First-principles data

Formula; Symmetry; Theory; Remark; Total spin moment [μB per formula unit]
ZrTiVTe6; Cm; r2SCAN+D3(BJ); not the ground state; 1.78
ZrSnO4; P2/c; HSE06; -; 0.00
YH2; Cmce; PBE; -; 0.00
BaLaMgTaO6; P21; r2SCAN; -; 0.00
delafossite AgFeO2; R-3m; HSE06; -; 5.0
La2O2(O2); C2/m; HSE06; -; 0.00
W5B4C3; P-6m2; r2SCAN; -; 0.00
orthorhombic YbCoO3; -; r2SCAN+U; the magnetic order is undecided; 1.0